DFT results

According to TPSSh, ScAuSnS4 [Imma] has a unit-cell volume (Z = 4) of 618.6 Å³.
According to PET-OMat-S (machine-learned potential), Li2TaNbO6 [R-3] has a cell volume (hexagonal axes, 30 atoms) of 328.6 Å³.
At the DFT (r2SCAN) level, Cr2Pd9Bi [P4/mmm] shows a unit cell volume of 186.7 Å³ and a number of atoms in the cell of 12.
At the DFT (PBEsol) level, La4O3S3 [P2/m] shows a volume of the conventional unit cell of 211.2 Å³ and a number of atoms in the cell of 10.
According to DFT (r2SCAN), SrPtO3 [Imma] has a unit cell volume of 252.3 Å³ and a number of formula units Z of 4.
At the DFT (PBEsol) level, Fe3GaAl [R-3m] shows a unit cell volume (hexagonal axes) of 387.7 Å³, a number of formula units Z of 6 and a volume per atom of 12.92 Å³.
At the DFT (r2SCAN) level, Sn5STe4 [C2/m] shows a unit cell volume of 612.6 Å³ and a number of formula units Z of 2.
At the DFT (r2SCAN) level, chromium(III) sulfide (Cr2S3) [P-1] shows a conventional cell volume (20 atoms) of 341.4 Å³.
According to DFT (PBEsol), Co6Ni5 [P-1] has a unit cell volume (Z = 1) of 114.3 Å³.
At the DFT (PBEsol) level, Ba2ZrTiO6 [P4/mmm] shows a unit-cell volume (10 atoms) of 136.2 Å³.
According to r2SCAN+rVV10, SrSn4Te5 [I4] has a cell volume (20 atoms) of 662.2 Å³ and a volume per atom of 33.11 Å³.
At the DFT (r2SCAN) level, barium aluminate (BaAl2O4) [R3] shows a cell volume (hexagonal axes) of 334.5 Å³ and a number of atoms in the cell of 21.
At the DFT (PBEsol) level, LuBi2 [Cmce] shows a cell volume (Z = 8) of 679.6 Å³ and a volume per atom of 28.32 Å³.
According to rev-vdW-DF2, (C3AsN3F8)3(C3AsN3IF7) [P1] has a unit-cell volume (60 atoms) of 848.4 Å³ and a volume per atom of 14.14 Å³.
At the r2SCAN+SOC level, YZr3 [P-6m2] shows a cell volume V of 101.5 Å³ and a number of formula units Z of 1.
At the DFT (LDA) level, LiGe2P3 [Cc] shows a unit-cell volume (Z = 4) of 476.4 Å³.
At the MACE-MPA-0 (machine-learned potential) level, D03 Mg3Pr (remark: not the ground state) shows a unit-cell volume of 406.6 Å³, a number of formula units Z of 4 and a volume per atom of 25.41 Å³.
According to r2SCAN+U, Li2MnSnCl6 [R3] has a cell volume (hexagonal axes, 30 atoms) of 678.9 Å³.
According to DFT (r2SCAN), Ba3Ca2Ge3 [I-42m] has a cell volume V of 1080 Å³ and a number of formula units Z of 4.
According to DFT (PBE), rock-salt zirconium nitride has a cell volume V of 97.11 Å³ and a number of formula units Z of 4.
At the r2SCAN+SOC level, AlInGa2As3Sb [Amm2] shows a conventional cell volume of 411.7 Å³ and a number of formula units Z of 2.
According to DFT (r2SCAN), hexagonal zirconium monoxide has a unit-cell volume of 77.30 Å³ and a number of formula units Z of 3.
At the r2SCAN+rVV10 level, IrPdCoNiSi2 [Pmm2] shows a cell volume V (Z = 1) of 73.29 Å³.
At the DFT (LDA) level, β′-AgCd shows a conventional cell volume of 34.97 Å³ and a number of atoms in the cell of 2.
At the DFT (r2SCAN) level, BaLaMg17 [R3m] shows a unit-cell volume (hexagonal axes) of 1461 Å³ and a number of atoms in the cell of 57.
At the hybrid DFT (HSE06) level, Hf2GeAs3 [P-4m2] shows a unit cell volume (6 atoms) of 111.0 Å³ and a volume per atom of 18.49 Å³.
According to DFT (PBE), GeSiO4 [F-43m] has a conventional cell volume (24 atoms) of 470.6 Å³ and a volume per atom of 19.61 Å³.
At the rVV10 level, SrBi2S4 [R-3m] shows a cell volume (hexagonal axes, 21 atoms) of 570.1 Å³ and a volume per atom of 27.15 Å³.
At the PBE+D3(BJ) level, AsSbSeTe2 [Cm] shows a volume of the unit cell of 546.7 Å³, a number of formula units Z of 4 and a volume per atom of 27.33 Å³.
At the DFT (r2SCAN) level, Ba7Zn2Bi [P1] shows a volume of the unit cell (Z = 4) of 1945 Å³.
According to DFT (r2SCAN), YAg6Si2 [P4/mmm] has a volume of the conventional unit cell (9 atoms) of 161.3 Å³.
At the rev-vdW-DF2 level, GeMoAsTe2 [P-3m1] shows a unit cell volume of 250.4 Å³ and a number of formula units Z of 2.